crystal; symmetry; method; result
post-perovskite CaO₃Pt; -; r²SCAN; "distance to the convex hull 0.0 meV per atom; cohesive energy per atom 5.05 eV atom⁻¹; D_calc 8.23 g cm⁻³; energy of formation including the spin-orbit interaction -1.811 eV atom⁻¹"
hexagonal Fe₁₂LaO₁₉; P6₃/mmc; r2SCAN+U; "distance to the convex hull 24 meV per atom; D_calc 5.35 g cm⁻³"